Simulation summary

| compound | symmetry | theory | remark | result |
|---|---|---|---|---|
| MnIrCl6 | C2 | LDA | - | magnetic moment per formula unit 4.0 μB |
| Hg3MnTe2Cl4 | C2/m | r2SCAN+rVV10 | - | total magnetic moment per formula unit 0.00 Bohr magnetons |
| BiCoO(AsO4) | P-1 | r2SCAN+U | - | total spin moment per formula unit 0.00 μB |
| In2AmTe4 | Cccm | r2SCAN+rVV10 | - | total magnetic moment 0.00 μB/formula unit |
| CsBaCoF6 | F-43m | r2SCAN+U | - | magnetic moment per formula unit 0.00 μB |
| Li3SCl | R-3m | r²SCAN | - | magnetic moment 0.00 μB per formula unit |
| YFe2Ge2 | I4/mmm | r²SCAN | - | total magnetization 5.29 μB per formula unit |
| Ba(OH)F·H2O | Cm | r2SCAN+rVV10 | - | magnetic moment 0.00 μB per formula unit |
| Bi16O16(CO3)(SO3)7 | P1 | HSE06 | - | net magnetic moment 0.00 μB/formula unit |
| Be35MoSe36 | Cm | r²SCAN | the magnetic order is undecided | net magnetic moment 2.00 μB per formula unit |
| Zr3MnIn6 | Pm | PBEsol | another spin order may be lower | total magnetization 3.09 μB per formula unit |
| ZrNiSi | F-43m | r²SCAN | - | total spin moment 0.00 μB/formula unit |
| BaSr2CaNi | P4/mmm | r²SCAN | - | total spin moment 0.46 μB/formula unit |
| trirutile-type nickel tantalate | - | r2SCAN+U | - | magnetic moment per formula unit 0.00 μB |
| Zr12TlPbC6Te4 | P-6 | r²SCAN | - | magnetic moment 0.00 μB per formula unit |
| La2MgZrO6 | P21/c | r2SCAN+rVV10 | - | net magnetic moment 0.00 μB/formula unit |